Crystal & Symmetry & Functional & Magnetic moment per formula unit [μB] \\
\hline
BiLi$_{2}$Mg$_{3}$SbTe & P3m1 & r2SCAN+rVV10 & 0.00 \\